Calculations on O_As in ordered Ga0.25Al0.75As (space group P-43m) with r2SCAN with HSE06 band edges yield a zero-phonon transition energy for hole capture by the q = 0 defect of 1.26 eV, a lattice reorganization energy λ (h⁺ capture, initial q = 0) of 0.51 eV, an average phonon energy ⟨ħω⟩ for hole trapping at a defect of charge 0 of 26 meV, a Huang–Rhys factor (lower bound) for hole capture in the 0 charge state of 19.5, a crossing-point barrier for nonradiative multiphonon hole capture by the center in charge state 0 of 0.28 eV and a luminescence peak if a centre of charge 0 captures a hole radiatively of 0.75 eV.